First-principles data

crystal & symmetry & method & largest Pockels coefficient [pm/V] & largest n3r [pm/V] & largest n3r over the permittivity along the field [pm/V] \\
\hline
ZnBeS$_2$ & Pmc2$_1$, No. 26 & r2SCAN & 0.89 & 10.8 & 1.32 \\
Te2SO7 & Pmn21 & r²SCAN and r²SCAN+rVV10 & 11.4 & 94.9 & 6.80 \\
Be2Si2AsP3 & C2 & r2SCAN & 0.95 & 25.6 & 2.54 \\
lead zirconate titanate 50/50 (Pb$_2$ZrTiO$_6$) & Cm, No. 8 & r2SCAN & 30.2 & 404 & 7.34 \\
Ti$_2$Pt$_2$InSb & I$\bar{4}$2d, No. 122 & r2SCAN & 1.43 & 120 & 4.82 \\
PbSnTe$_2$ & R3m, No. 160 & r²SCAN and r²SCAN+rVV10 & 21.8 & 2282 & 51.2 \\
melilite-type distrontium magnesium disilicate & - & r2SCAN & 0.20 & 0.89 & 0.11 \\
PbZr$_3$O$_8$ & I$\bar{4}$2m, No. 121 & r2SCAN & 3.70 & 46.4 & 1.12 \\
CaAlPO & Pmc2$_1$, No. 26 & r2SCAN & 1.29 & 13.6 & 1.66 \\
benitoite-type BaTiGe$_3$O$_9$ & - & r2SCAN & 1.35 & 8.23 & 0.73 \\
zinc diazide (Zn(N$_3$)$_2$) & C2, No. 5 & r2SCAN & 2.10 & 10.4 & 2.28 \\
samarium orthoborate (SmBO$_3$) & P$\bar{1}$, No. 2 & r2SCAN & 0.00 & 0.00 & 0.00 \\
Zn$_2$SnSiAs$_4$ & I$\bar{4}$, No. 82 & r2SCAN & 3.42 & 144 & 10.2 \\
Hf3ZrO8 & I-42m & r2SCAN & 0.40 & 4.18 & 0.21 \\
BaHf(BO$_3$)$_2$ & R$\bar{3}$c, No. 167 & r2SCAN & 0.00 & 0.00 & 0.00 \\
CdBe2Se3 & Fdd2 & r2SCAN & 1.36 & 19.7 & 2.22 \\